Computed values

When Sn on In's site next to a vacancy of Ga in InGaZnO4 (space group P2/m) (an ordered alloy) is calculated with HSE06, the metastable transition level above valence band (0/-1) is 1.05 eV and the metastable transition level below conduction band (0/-1) is 1.93 eV.
When kesterite Ag2ZnSnTe4 is calculated with HSEsol, the theoretical band gap is 0.88 eV.
When Chevrel-phase SrMo6S8 is calculated with r²SCAN, the rms displacement along one axis at 0 K (Sr) is 0.051 Å, the rms displacement along one axis at 0 K (Mo) is 0.035 Å and the rms displacement along one axis at 0 K (S) is 0.051 Å.
We ran PBEsol on O on the F site in KPF6 (space group R-3) (16.7% O doping) and found that its net spin moment of the cell is 1 μB and its largest spin moment on one atom is 0.695 μB.
When an O monovacancy in Li3Zn2SbO6 (space group C2/m) (Wyckoff 4i, x = 0.26, y = 0, z = 0.73, growth conditions giving the defect its lowest formation energy) is calculated with r2SCAN with HSE06 band edges (remark: further charges may be stable), the formation energy with Fermi level at valence band top (charge +2) is -3.34 eV, the formation energy with Fermi level at valence band top (charge +1) is -1.09 eV and the formation energy with Fermi level at valence band top (charge 0) is 1.23 eV.
When Pa2MgIr2 (space group P4/mbm) is calculated with r²SCAN, the nearest neighbours (Pa–Ir) is 2.76 Å and the nearest neighbours (Mg–Ir) is 2.96 Å.
When BaCr2(P2O7)2 (space group P-1) is calculated with r2SCAN+U, the electron mass (at 2° from b) is 1.4 m_e and the electron mass (at 14° from the normal to the bc plane) is 12 m_e.
When AuSiP (space group R3m) is calculated with r²SCAN (remark: signs depend on the cell's orientation), the piezoelectric strain coefficient (d15) is -1.1 pC/N, the piezoelectric strain coefficient (d22) is 0.9 pC/N, the piezoelectric strain coefficient (d31) is -0.4 pC/N and the piezoelectric strain coefficient (d33) is 0.6 pC/N.
We ran r²SCAN on AgAlTe2 (space group I-42d) and found that its lowest optical phonon at the zone centre (negative if imaginary) is 31.83 cm⁻¹, its mean electronic relative permittivity is 7.582 and its long-wavelength refractive index (mean over directions) is 2.754.
We ran r²SCAN on NiPd3 (space group P4/nmm) and found that its theoretical band gap is 0.00 eV.
We ran r²SCAN on MnCo7 (space group Fm-3m) and found that its largest atomic moment is 3.31 μB, its magnetisation is 2.07 T, its size of the spin polarisation at Fermi level is 57 % and its lead of parallel spins over the best other order is 123 meV per magnetic atom.
We ran r²SCAN on the B–Si complex (B_C–Si_C) in 4H-SiC and found that its binding energy (positive if they attract) (B_C(0) + Si_C(+1) → B_C–Si_C(+1)) is 1.28 eV, its binding energy (positive if they attract) (B_C(0) + Si_C(0) → B_C–Si_C(0)) is 0.74 eV and its binding energy (positive if they attract) (B_C(-1) + Si_C(0) → B_C–Si_C(-1)) is 0.04 eV.
We ran r2SCAN+rVV10 on RbBrCl2 (space group R-3m) and found that its shear modulus is 8.3 GPa, its Young's modulus is 21.5 GPa, its Poisson ratio is 0.29, its density is 3.36 g/cm³, its hydrostatic bulk modulus is 17.2 GPa and its universal anisotropy index is 2.8.
When LaMg3Ru (space group P2_1/m) is calculated with r²SCAN, the permittivity at 633 nm (ε1) is -5.8 and the permittivity at 633 nm (ε2) is 19.
When PmInSnBr6 (space group P-31c) is calculated with r2SCAN+rVV10 (remark: 4f levels left out), the energy above hull is 61 meV/atom, the density is 4.30 g/cm³ and the formation energy with spin-orbit coupling is -1.343 eV/atom.
When Se vacancy in Be2TeSe (space group I-42d) is calculated with r2SCAN with HSE06 band edges, the emission width at 300 K (electron capture at charge +1) is 0.44 eV.